Computed values

| crystal | space group | theory | remark | result |
|---|---|---|---|---|
| RbZn2BO3Br2 | R32, no. 155 | GGA-PBE | - | unit-cell volume (hexagonal axes) 658.2 Å³; number of formula units Z 3 |
| InAlP2 | P-4m2 | GGA-PBEsol | - | unit-cell volume (4 atoms) 90.84 Å³; volume per atom 22.71 Å³ |
| CaLa2C | P-3m1, no. 164 | r2SCAN meta-GGA | - | unit-cell volume 127.3 Å³; number of atoms in the cell 4 |
| IrCo2PtSi4 | Pm, no. 6 | MACE-MPA-0 (machine-learned potential) | - | unit-cell volume (8 atoms) 106.6 Å³; volume per atom 13.33 Å³ |
| Ti3BO | Cmcm | r2SCAN meta-GGA | - | unit-cell volume (20 atoms) 231.2 Å³ |
| DySc(BO3)2 | C2, no. 5 | r2SCAN meta-GGA | - | unit-cell volume 448.4 Å³; number of atoms in the cell 40; volume per atom 11.21 Å³ |
| InTlF6 | R-3 | r2SCAN meta-GGA | doubtful: it relaxed to a cell whose proportions differ from the given one's by over 8% | unit-cell volume (hexagonal axes) 360.1 Å³; number of formula units Z 3 |
| Mo2As2P | Cm, no. 8 | r2SCAN meta-GGA | - | unit-cell volume (20 atoms) 340.6 Å³ |
| RhPdPt2 | P4/mmm | GGA-PBE | - | unit-cell volume (4 atoms) 60.52 Å³; volume per atom 15.13 Å³ |
| hexagonal tungsten monocarbide | - | GGA-PBE | - | unit-cell volume 21.06 Å³; number of atoms in the cell 2 |
| Ba6Ni5O15 | R32, no. 155 | r2SCAN+U | - | unit-cell volume (hexagonal axes) 1088 Å³; number of formula units Z 3 |
| aluminium arsenide | - | PBE+rVV10L | - | unit-cell volume (8 atoms) 186.8 Å³; volume per atom 23.35 Å³ |
| YInCl6 | C2/c, no. 15 | rev-vdW-DF2 | - | unit-cell volume 897.4 Å³; number of atoms in the cell 32; volume per atom 28.04 Å³ |
| V2NbMoC3 | R3m, no. 160 | SG4 | - | unit-cell volume (hexagonal axes) 222.6 Å³; number of atoms in the cell 21; volume per atom 10.60 Å³ |
| TaAl | P213 | DFT-LDA | - | unit-cell volume 132.0 Å³; number of formula units Z 4 |
| BaSrZnN2 | P4/mmm, no. 123 | r2SCAN+rVV10 | - | unit-cell volume 205.6 Å³; number of formula units Z 2 |
| Sc3FeSn | Pm-3m, no. 221 | GGA-PBEsol | - | unit-cell volume (Z = 1) 105.8 Å³ |
| Ta10NbV | C2/m, no. 12 | PET-OMat-S (machine-learned potential) | - | unit-cell volume (24 atoms) 430.2 Å³ |
| CsCl-type LuCd | Pm-3m, no. 221 | optB88-vdW | - | unit-cell volume (2 atoms) 47.88 Å³ |
| Ag2CuAu9 | C2/m, no. 12 | PET-OMat-S (machine-learned potential) | - | unit-cell volume (Z = 2) 418.5 Å³ |
| cadmium orthosilicate | I-42m, no. 121 | r2SCAN meta-GGA | - | unit-cell volume (14 atoms) 214.2 Å³ |
| MgW2Si2 | P4/mbm, no. 127 | GGA-PBEsol | - | unit-cell volume 144.5 Å³; number of formula units Z 2 |
| Al2GeAs2Te | R3m | r2SCAN meta-GGA | - | unit-cell volume (hexagonal axes) 441.7 Å³; number of formula units Z 3 |
| MgNbNi2 | P4/mmm, no. 123 | AM05 | - | unit-cell volume 55.18 Å³; number of formula units Z 1 |
| CaPdCuZn | R3m, no. 160 | vdW-DF | - | unit-cell volume (hexagonal axes) 247.6 Å³; number of formula units Z 3 |
| chalcopyrite cadmium germanium diphosphide | I-42d, no. 122 | GGA-PBEsol | - | unit-cell volume 354.6 Å³; number of atoms in the cell 16 |
| Ca2LaYGa4Ge4 | C2/m, no. 12 | HISS | - | unit-cell volume (Z = 2) 545.7 Å³; volume per atom 22.74 Å³ |
| CsAgHg2Si2Te6 | P-1 | r2SCAN+rVV10 | - | unit-cell volume (Z = 2) 849.6 Å³; volume per atom 35.40 Å³ |
| Zn4SSe3 | Cm | Stillinger-Weber (force field) | - | unit-cell volume 353.2 Å³; number of formula units Z 2 |
| Sr3Pd3Zn8 | Immm, no. 71 | r2SCAN meta-GGA | - | unit-cell volume (28 atoms) 556.4 Å³ |
| vacancy-ordered double perovskite cesium hexaiodozirconate | - | GGA-PBEsol | - | unit-cell volume (36 atoms) 1530 Å³; volume per atom 42.51 Å³ |
| CsKPdSi2 | P-6m2, no. 187 | HSE06 hybrid DFT | - | unit-cell volume (5 atoms) 208.7 Å³ |